We ran PBEsol+DMFT on intermetallic Ta2AlCo5 (C222) and found that its Sommerfeld constant is 40.528 mJ/(mol K²). We ran DFT (r2SCAN) on Ni4GeSi3 (P21/m) and found that its heat capacity Cv at 50 K is 24.8 J/(mol K), its heat capacity Cv at 100 K is 87.2 J/(mol K), its heat capacity Cv at 200 K is 153.6 J/(mol K), its heat capacity Cv at 298 K is 176.8 J/(mol K), its heat capacity Cv at 600 K is 193.6 J/(mol K) and its heat capacity Cv at 1000 K is 197.6 J/(mol K). When hafnium tin sulfide (HfSnS4) (P2/m) is calculated with r²SCAN+rVV10, the phonon entropy Sph(50 K) is 25.8 J/(mol K), the phonon entropy Sph(100 K) is 64.2 J/(mol K), the phonon entropy Sph(200 K) is 135.0 J/(mol K), the phonon entropy Sph(298 K) is 187.2 J/(mol K), the phonon entropy Sph(600 K) is 286.2 J/(mol K) and the phonon entropy Sph(1000 K) is 361.8 J/(mol K). When hexagonal barium bromide (BaBr2) is calculated with r²SCAN+rVV10, the heat capacity Cv at 50 K is 45.3 J/(mol K), the heat capacity Cv at 100 K is 64.8 J/(mol K), the heat capacity Cv at 200 K is 72.0 J/(mol K), the heat capacity Cv at 298 K is 73.5 J/(mol K), the heat capacity Cv at 600 K is 74.4 J/(mol K) and the heat capacity Cv at 1000 K is 74.7 J/(mol K). Experimentally, BaBr2 (Pnma) has a heat capacity of 77 J/(mol K) (298 K). When intermetallic Ag3Au3In2 (Pmmm) is calculated with DFT (r2SCAN), the E_hull is 41 meV atom⁻¹, the cohesive energy is 3.09 eV per atom, the DOS(EF) is 0.28 per eV per atom, the Sommerfeld constant without mass enhancement is 5.20 mJ/(mol K²), the mass per unit volume is 12.92 g/cm³ and the heat of formation with spin-orbit effects included is -0.129 eV per atom. We ran DFT (r2SCAN) on lanthanum magnesium palladium germanide (La2MgPd3Ge4) (P-4m2) and found that its E_hull is 19 meV atom⁻¹, its cohesive energy is 4.57 eV per atom, its DOS(EF) is 0.39 per eV per atom, its Sommerfeld constant without mass enhancement is 9.3 mJ/(mol K²) and its mass per unit volume is 7.55 g/cm³. We ran DFT (r2SCAN) on AgSc(SeO4)2 (C2/m) and found that its phonon entropy Sph(50 K) is 38 J/(mol K), its phonon entropy Sph(100 K) is 97 J/(mol K), its phonon entropy Sph(200 K) is 200 J/(mol K), its phonon entropy Sph(298 K) is 281 J/(mol K), its phonon entropy Sph(600 K) is 456 J/(mol K) and its phonon entropy Sph(1000 K) is 599 J/(mol K). We ran DFT (r2SCAN) on tetragonal barium tungstate (BaWO4) and found that its heat capacity Cv at 50 K is 35.4 J/(mol K), its heat capacity Cv at 100 K is 67.2 J/(mol K), its heat capacity Cv at 200 K is 99.0 J/(mol K), its heat capacity Cv at 298 K is 115.8 J/(mol K), its heat capacity Cv at 600 K is 137.4 J/(mol K) and its heat capacity Cv at 1000 K is 144.6 J/(mol K). Measurements on it find a heat capacity of 133.8 J/(mol K) (298 K). We ran DFT (r2SCAN) on intermetallic YMg2Cu2 (I4/mmm) and found that its E_hull is 54 meV atom⁻¹, its cohesive energy is 3.20 eV per atom, its DOS(EF) is 0.58 per eV per atom, its Sommerfeld constant without mass enhancement is 6.85 mJ/(mol K²) and its mass per unit volume is 4.52 g/cm³. We ran DFT (r2SCAN) on intermetallic Zr5Ga (P-62m) and found that its E_hull is 117 meV atom⁻¹, its cohesive energy is 5.36 eV per atom, its DOS(EF) is 0.76 per eV per atom, its Sommerfeld constant without mass enhancement is 10.74 mJ/(mol K²) and its mass per unit volume is 6.65 g/cm³. We ran DFT (r2SCAN) on intermetallic V2Rh9Ir (P4/mmm) and found that its E_hull is 42 meV atom⁻¹, its cohesive energy is 5.71 eV per atom, its DOS(EF) is 0.97 per eV per atom, its Sommerfeld constant without mass enhancement is 27.4 mJ/(mol K²), its mass per unit volume is 12.43 g/cm³ and its heat of formation with spin-orbit effects included is -0.267 eV per atom. We ran DFT (r2SCAN) on barium magnesium silicide (BaMg2Si2) (I4/mmm) and found that its E_hull is 0.0 meV atom⁻¹, its cohesive energy is 3.36 eV per atom, its DOS(EF) is 0.15 per eV per atom, its Sommerfeld constant without mass enhancement is 1.80 mJ/(mol K²) and its mass per unit volume is 3.37 g/cm³. When the Fe2Zr2CSi2(100) surface (C2/m) (7.9 Å thick) is calculated with PBEsol+DMFT, the Sommerfeld constant is 35.553 mJ/(mol K²). We ran PBEsol+DMFT on intermetallic TaPd (P4/nmm) (+1.5% biaxial strain parallel to (001)) and found that its Sommerfeld constant is 2.326 mJ/(mol K²). When yttrium ruthenium rhodium germanide (YRuRhGe2) (I-4m2) is calculated with DFT (r2SCAN), the E_hull is 0.0 meV atom⁻¹, the cohesive energy is 5.58 eV per atom, the DOS(EF) is 0.35 per eV per atom, the Sommerfeld constant without mass enhancement is 4.10 mJ/(mol K²) and the mass per unit volume is 8.31 g/cm³. We ran a learned potential, quasi-harmonic to first order, at constant pressure, without any electrons' part, on a structure that the potential relaxed and DFT didn't on Ca4Re6O19 (I23) and found that its Cp at 300 K (MLIP) is 557 J/(mol K). We ran r²SCAN+U on strontium manganese oxide (Sr3Mn2O6) (R-3c) and found that its heat capacity Cv at 50 K is 33 J/(mol K), its heat capacity Cv at 100 K is 100 J/(mol K), its heat capacity Cv at 200 K is 187 J/(mol K), its heat capacity Cv at 298 K is 226 J/(mol K), its heat capacity Cv at 600 K is 261 J/(mol K) and its heat capacity Cv at 1000 K is 270 J/(mol K). We ran DFT (r2SCAN) on Er3FeGe3 (Cmcm) and found that its E_hull is 89 meV atom⁻¹, its DOS(EF) is 0.53 per eV per atom, its Sommerfeld constant without mass enhancement is 8.68 mJ/(mol K²), its mass per unit volume is 9.01 g/cm³ and its total moment (4f moments not included) is 2.55 μB per formula unit. When intermetallic Mg14ZrBi (Amm2) is calculated with DFT (r2SCAN), the E_hull is 73 meV atom⁻¹, the cohesive energy is 2.01 eV per atom, the DOS(EF) is 0.43 per eV per atom, the Sommerfeld constant without mass enhancement is 16.2 mJ/(mol K²), the mass per unit volume is 2.92 g/cm³ and the heat of formation with spin-orbit effects included is -0.004 eV per atom. When strontium iridium copper germanide (SrIrCuGe2) (I-4m2) is calculated with DFT (r2SCAN), the E_hull is 86 meV atom⁻¹, the cohesive energy is 4.59 eV per atom, the DOS(EF) is 0.46 per eV per atom, the Sommerfeld constant without mass enhancement is 5.40 mJ/(mol K²), the mass per unit volume is 8.56 g/cm³ and the heat of formation with spin-orbit effects included is -0.470 eV per atom. When δ-Ni2Al3 is calculated with DFT (r2SCAN), the equilibrium volume at 300 K is 13.67 A^3/atom, the density at 300 K is 4.82 g/cm³, the B_static is 145 GPa, the inverse compressibility at 0 K is 142 GPa, the inverse compressibility at 300 K is 139 GPa and the constant-pressure heat capacity at 300 K is 111.5 J/(mol K). As measured, Ni2Al3 (P-3m1) has a density of 4.787 g/cm³ (X-ray). When intermetallic HfCu2Au2 (R-3m) is calculated with DFT (r2SCAN), the E_hull is 81 meV atom⁻¹, the cohesive energy is 4.49 eV per atom, the DOS(EF) is 0.45 per eV per atom, the Sommerfeld constant without mass enhancement is 5.35 mJ/(mol K²), the mass per unit volume is 15.01 g/cm³ and the heat of formation with spin-orbit effects included is -0.314 eV per atom. When strontium nickel oxide (Sr9Ni7O21) (R-3c) is calculated with r²SCAN+U, quasi-harmonic to first order, at constant pressure, with the electrons' part, if any, the isobaric heat capacity Cp at 300 K from r2SCAN with a Hubbard U correction is 740 J/(mol K). We ran DFT (PBEsol) on gallium arsenide (GaAs) (P63/mmc) and found that its standard entropy at 298.15 K is 84.34 J/(mol K). In the lab, GaAs (zincblende, F-43m) shows a standard entropy of 63 J/(mol K) (298 K).